1. RbYS2 [R-3m], electrons: r2SCAN with spin–orbit coupling (S²σ/τ)_max at room temperature 12 ×10¹⁰ W/(m K² s), (S²σ/τ)_max at T = 600 K 33 ×10¹⁰ W/(m K² s), (S²σ/τ)_max at T = 900 K 59 ×10¹⁰ W/(m K² s)
2. Rb3PdF5 [P4/mbm], electrons: r2SCAN with spin–orbit coupling (remark: The electrons are so heavy that they may hop rather than move in bands, which the calculation assumes) (S²σ/τ)_max at room temperature 1.1 ×10¹⁰ W/(m K² s), (S²σ/τ)_max at T = 600 K 0.59 ×10¹⁰ W/(m K² s), (S²σ/τ)_max at T = 900 K 0.40 ×10¹⁰ W/(m K² s)
3. BPSe4 [I-4], holes: r2SCAN with spin–orbit coupling (S²σ/τ)_max at room temperature 11 ×10¹⁰ W/(m K² s), (S²σ/τ)_max at T = 600 K 28 ×10¹⁰ W/(m K² s), (S²σ/τ)_max at T = 900 K 41 ×10¹⁰ W/(m K² s)
4. Ga2SiSe [I-42d], free carriers (electrons): HSE06 with spin–orbit coupling (S²σ/τ)_max at room temperature subject to abs(S) ≥ 100 μV/K 17 ×10¹⁰ W/(m K² s), (S²σ/τ)_max at T = 600 K subject to abs(S) ≥ 100 μV/K 61 ×10¹⁰ W/(m K² s)
5. Pb3SnTe4 [Pm-3m], holes: HSE06 with spin–orbit coupling (S²σ/τ)_max at room temperature subject to abs(S) ≥ 100 μV/K 45 ×10¹⁰ W/(m K² s)
6. RhSnSbO6 [P4_2nm], free carriers (electrons): HSE06 with spin–orbit coupling (S²σ/τ)_max at room temperature 6.4 ×10¹⁰ W/(m K² s), (S²σ/τ)_max at T = 600 K 20 ×10¹⁰ W/(m K² s), (S²σ/τ)_max at T = 900 K 36 ×10¹⁰ W/(m K² s)
7. ErAgS2 [I4_1md], free carriers (electrons): r2SCAN with spin–orbit coupling (S²σ/τ)_max at room temperature subject to abs(S) ≥ 100 μV/K 2.2 ×10¹⁰ W/(m K² s), (S²σ/τ)_max at T = 600 K subject to abs(S) ≥ 100 μV/K 6.3 ×10¹⁰ W/(m K² s)
8. Sr5P3F [P63/mcm], electrons: r2SCAN with spin–orbit coupling (remark: The undoped crystal's own electrons and holes change the coefficient by 10 μV/K or more up to 10¹⁸ per cm³ at 900 K, and the second set's often at heavier doping and lower temperature too. Those values hang on the gap, and on giving electrons and holes the same relaxation time. r2SCAN usually makes a gap too narrow. HSE06 gives these bands a gap of 1.51 eV) (S²σ/τ)_max at room temperature 14 ×10¹⁰ W/(m K² s), (S²σ/τ)_max at T = 600 K 23 ×10¹⁰ W/(m K² s), (S²σ/τ)_max at T = 900 K 33 ×10¹⁰ W/(m K² s)
9. Ca3PbH2 [Cmcm], holes: HSE06 with spin–orbit coupling (S²σ/τ)_max at room temperature 4.1 ×10¹⁰ W/(m K² s), (S²σ/τ)_max at T = 600 K 11 ×10¹⁰ W/(m K² s), (S²σ/τ)_max at T = 900 K 18 ×10¹⁰ W/(m K² s)
10. In6TeO12 [R-3], holes: r2SCAN with spin–orbit coupling (remark: The holes are so heavy that they may hop rather than move in bands, which the calculation assumes) (S²σ/τ)_max at room temperature 11 ×10¹⁰ W/(m K² s), (S²σ/τ)_max at T = 600 K 14 ×10¹⁰ W/(m K² s), (S²σ/τ)_max at T = 900 K 15 ×10¹⁰ W/(m K² s)
11. KNdTe2 [R-3m], electrons: r2SCAN with spin–orbit coupling (S²σ/τ)_max at room temperature 13 ×10¹⁰ W/(m K² s), (S²σ/τ)_max at T = 600 K 35 ×10¹⁰ W/(m K² s), (S²σ/τ)_max at T = 900 K 62 ×10¹⁰ W/(m K² s)
12. MgBe2S3 [Cc], electrons: r2SCAN with spin–orbit coupling (S²σ/τ)_max at room temperature 5.9 ×10¹⁰ W/(m K² s), (S²σ/τ)_max at T = 600 K 20 ×10¹⁰ W/(m K² s), (S²σ/τ)_max at T = 900 K 37 ×10¹⁰ W/(m K² s)
13. LiTaO2 [P63/mmc], holes: HSE06 with spin–orbit coupling (S²σ/τ)_max at T = 600 K subject to abs(S) ≥ 100 μV/K 10 ×10¹⁰ W/(m K² s)
14. Hf3TiO8 [P-1], free carriers (electrons): HSE06 with spin–orbit coupling (remark: The electrons are so heavy that they may hop rather than move in bands, which the calculation assumes) (S²σ/τ)_max at room temperature 7.0 ×10¹⁰ W/(m K² s), (S²σ/τ)_max at T = 600 K 6.0 ×10¹⁰ W/(m K² s), (S²σ/τ)_max at T = 900 K 5.3 ×10¹⁰ W/(m K² s)
15. SrHgO2 [R-3m], holes: HSE06 with spin–orbit coupling (S²σ/τ)_max at room temperature 17 ×10¹⁰ W/(m K² s), (S²σ/τ)_max at T = 600 K 50 ×10¹⁰ W/(m K² s), (S²σ/τ)_max at T = 900 K 72 ×10¹⁰ W/(m K² s)
16. Cd2Ru(CN)6 [P-31m], free carriers (electrons): r2SCAN with spin–orbit coupling (S²σ/τ)_max at room temperature subject to abs(S) ≥ 100 μV/K 3.5 ×10¹⁰ W/(m K² s)